With r2SCAN, we obtain for Sc4CuAuC2 (space group P-6m2) a magnetic moment of 0.11 Bohr magnetons per atom.
With r2SCAN, we obtain for CaCuFeGe2 (space group I-4m2) (remark: not the ground state) a magnetic moment of 0.57 Bohr magnetons per atom.
With r2SCAN, we obtain for AgHg2GaS4 (space group I-42m) a magnetic moment of 0.00 Bohr magnetons per atom.
Calculations on Sr2MnGe2OS6 (space group P-421m) (spins ferromagnetic) with HISS yield a magnetic moment of 0.42 Bohr magnetons per atom.
Calculations on BiPtI (space group P4/nmm) with r2SCAN+rVV10 yield a magnetic moment of 0.00 Bohr magnetons per atom.
Calculations on the (100) surface of Cs2RhF4Cl2 (space group I4/mmm) (3.5 Å film) with r2SCAN yield a magnetic moment of 0.11 Bohr magnetons per atom.
With r2SCAN+rVV10, we obtain for SrY2Te4 (space group P2/m) a magnetic moment of 0.00 Bohr magnetons per atom.
With r2SCAN+rVV10, we obtain for EuSn2Br6 (space group R-3m) a magnetic moment of 0.78 Bohr magnetons per atom.
With r2SCAN, we obtain for MnAg10 (space group C2/m) (on the lattice of MnPd10) a magnetic moment of 0.38 Bohr magnetons per atom.
With r2SCAN+U, we obtain for Rb4AgCu3F12 (space group I4/mmm) a magnetic moment of 0.00 Bohr magnetons per atom.
Calculations on VAsO4 (space group P213) with r2SCAN yield a magnetic moment of 0.00 Bohr magnetons per atom.
With r2SCAN, we obtain for Lu5Re2O12 (space group C2/m) a magnetic moment of 0.00 Bohr magnetons per atom.